DFT results

formula  space group  system  method  remark  result
KY2F7  No. 65  same cell size and shape as KSc2F7  DFT-PBEsol  -  lowest optical phonon frequency at Γ (imaginary shown as negative) -171.9 cm^-1; one-third of the trace of the high-frequency dielectric tensor 2.336; directionally averaged long-wavelength refractive index 1.528
La4Rh4PbSi3  No. 107  -  PET-MAD-S 1.6 (machine-learned potential)  -  lowest optical phonon frequency at Γ (imaginary shown as negative) 57.81 cm^-1
TaFeCoSi  No. 216  -  DFT-r2SCAN  -  lowest optical phonon frequency at Γ (imaginary shown as negative) 204.4 cm^-1
PdAuIn2  No. 123  pressurized to 5 GPa  SevenNet-l3i5 (machine-learned potential)  doubtful: it relaxed to a cell whose proportions differ from the given one's by over 8%  lowest optical phonon frequency at Γ (imaginary shown as negative) 48.35 cm^-1
ordered Zn0.8Hg0.2Te  No. 160  same cell size and shape as Cd4HgTe5  DFT-PBEsol  -  lowest optical phonon frequency at Γ (imaginary shown as negative) 23.62 cm^-1
NiNbTe  No. 156  -  BEEF-vdW  -  lowest optical phonon frequency at Γ (imaginary shown as negative) 117.6 cm^-1
BiSI  P3m1  -  SevenNet-0+D3(BJ) (machine-learned potential)  -  lowest optical phonon frequency at Γ (imaginary shown as negative) 54.81 cm^-1
alpha-Ta2C  P-3m1  -  DFT-HSE06  -  lowest optical phonon frequency at Γ (imaginary shown as negative) 135.9 cm^-1
RbKCaSnO4  No. 10  -  DFT-PBEsol  -  lowest optical phonon frequency at Γ (imaginary shown as negative) 73.25 cm^-1; one-third of the trace of the high-frequency dielectric tensor 3.743; directionally averaged long-wavelength refractive index 1.935
Li3BiSe4  No. 65  -  HSEsol  -  lowest optical phonon frequency at Γ (imaginary shown as negative) 44.03 cm^-1
Ge4SSeTe2  No. 160  -  PET-OMat-S (machine-learned potential)  -  lowest optical phonon frequency at Γ (imaginary shown as negative) 29.59 cm^-1
PbSi3Ge4  No. 160  (0001) plane strained biaxially by -0.75%  DFT-r2SCAN  -  lowest optical phonon frequency at Γ (imaginary shown as negative) 34.85 cm^-1
MoPt2-type VPt2  No. 71  (010) plane strained biaxially by -2.25%  MEAM (force field)  -  lowest optical phonon frequency at Γ (imaginary shown as negative) 112.7 cm^-1
BeOsGe  No. 107  -  PET-OMat-S (machine-learned potential)  -  lowest optical phonon frequency at Γ (imaginary shown as negative) 173.2 cm^-1; κl,avg (300 K) 21.56 W/mK; lattice thermal conductivity perpendicular to the c axis at room temperature 23.08 W/mK; c-axis κ_lat at room temperature 18.51 W/mK; average κL at room temperature (isotopically pure) 23.92 W/mK
HfRu4Pt  No. 216  -  DFT-r2SCAN  -  lowest optical phonon frequency at Γ (imaginary shown as negative) -80.62 cm^-1
Fe6Al3VSi2  No. 65  uniaxial strain ∥ [001]: +0.8%  PET-OMat-S (machine-learned potential)  -  lowest optical phonon frequency at Γ (imaginary shown as negative) 183.2 cm^-1